crystal	symmetry	theory	result
cubic MnFe₃Al₄	Im3̄m	PBEsol	unit cell volume (16 atoms) 187.8 Å³; volume per atom 11.74 Å³
hexagonal Nb₄GeC₃	P6₃/mmc	PBEsol	volume of the unit cell 200.8 Å³; number of formula units Z 2
orthorhombic VW₂MoSi₈	Cmmm	HISS	unit cell volume (24 atoms) 309.9 Å³; volume per atom 12.91 Å³
orthorhombic HfSnS₄	Cmmm	PET-MAD-S 1.6 (machine-learned potential)	volume of the unit cell 273.0 Å³; number of formula units Z 2